DFT results

Compound & Symmetry & Functional & Remark & Result \\
\hline
MnPd5 & Cmmm & HSE03 & - & magnetic moment 6.03 μB per formula unit \\
Ti3TaSn2 & P-3m1 & r2SCAN & - & total magnetic moment 0.00 μB per formula unit \\
orthorhombic KHgPuS$_{3}$ & Cmcm & r2SCAN+rVV10 & - & total magnetic moment 5.00 μB per formula unit \\
monoclinic Sr$_{3}$CuRuO$_{6}$ & C2/c & SOGGA & another spin order may be lower & total magnetic moment 1.92 μB/formula unit \\